Calculated properties

When FeC6N2H6S2Cl2 (No. 15) is calculated with r²SCAN+rVV10, the formation energy is -0.2 eV per atom.
When the (131) facet of CaCuSn3 (No. 65) (CuSn3-terminated, with 2 Ca beneath) is calculated with DFT-r2SCAN, the tensile surface stress averaged over directions is 0.5 N/m.
We ran DFT-r2SCAN on the (131) facet of Sc2Se2S (No. 12) (S-terminated, with Sc4Se4 beneath) and found that its tensile surface stress averaged over directions is 0.9 N/m.
We ran r²SCAN+SOC on electron transport in IrSiS (No. 14) (remark: The undoped crystal's own electrons and holes change the coefficient by 10 μV/K or more up to 10¹⁸ per cm³ at 900 K, and the second set's often at heavier doping and lower temperature too. Those values hang on the gap, and on giving electrons and holes the same relaxation time. r2SCAN usually makes a gap too narrow. HSE06 gives these bands a gap of 1.75 eV) and found that its highest power factor over relaxation time (300 K) is 18 ×10¹⁰ W/(m K² s), its highest power factor over relaxation time (600 K) is 35 ×10¹⁰ W/(m K² s) and its highest power factor over relaxation time (900 K) is 46 ×10¹⁰ W/(m K² s).